First-principles data

Cu2MgSiSe2S2 (space group Pmn21) was studied in r2SCAN meta-GGA, where its ε$_∞$ (r2SCAN) equals 6.53.

Pb$_2$ZnSi$_2$O$_7$ (space group Fddd) was studied in r2SCAN meta-GGA, where its ε$_∞$ (r2SCAN) equals 3.76.